DFT results

1. tetragonal BaSc₂Bi₂O (#123): r²SCAN+rVV10 shear modulus 36.7 GPa, Young's modulus 91.2 GPa, Poisson ratio 0.24, density 7.09 g/cm³, hydrostatic bulk modulus 55.6 GPa, universal anisotropy index 0.61
2. triclinic C₁₃H₁₃IO₄S (#2): r²SCAN+rVV10 volume 10.6 Å³/atom
3. monoclinic C₁₅H₁₄ClN (#9): r²SCAN+rVV10 nearest neighbours (C–H) 1.08 Å, nearest neighbours (C–N) 1.28 Å, nearest neighbours (C–C) 1.38 Å, nearest neighbours (C–Cl) 1.74 Å
4. tetragonal Pt₅AlP (#123): PBEsol + SOC plasma energy 2.8 eV, root mean square Fermi speed 0.61 ×10⁶ m/s, states of both spins at Fermi level 0.12 per eV per atom, electron phonon coupling lambda 0.14, transport electron phonon coupling 0.15, phonon energy below which half of the transport coupling lies 8.5 meV
5. tetragonal Ca₂ScPt₄Si₃ (#115): DFT-r2SCAN formation energy -1.07 eV/atom
6. tetragonal BaNd₂ZnO₅ (#140): DFT-r2SCAN rms displacement at 298 K (O, c) 0.088 Å, rms displacement at 298 K (O, perpendicular to c) 0.094 Å
7. orthorhombic LiSr₂PaS₅ (#36): r²SCAN+rVV10 nearest neighbours (Li–S) 2.32 Å, nearest neighbours (Pa–S) 2.52 Å, nearest neighbours (Sr–S) 2.89 Å
8. trigonal YTiSbO₆ (#149): DFT-HSE06 calculated band gap 4.64 eV